First-principles data

beta-Ga2O3 (space group C2/m), Sn on Ga's site next to Ti on Ga's site
functional: PBE0
transition level above valence band (+2/+1): 3.51 eV

V2O5 (space group Cc), O vacancy, Wyckoff position 4a (0.52, 0.16, 0.02)
functional: DD-RSH-CAM
remark: further charges may be stable
transition level below conduction band (+2/+1): 2.93 eV